Calculated properties

PET-OMat-S (machine-learned potential) predicts that In2NAs (R3m) has a unit cell volume (hexagonal axes) of 267.9 Å³ and a number of formula units Z of 3. PET-MAD-S 1.6+D3(BJ) (machine-learned potential) predicts that AlInP2 (P3m1) has a cell volume of 90.86 Å³ and a number of formula units Z of 1.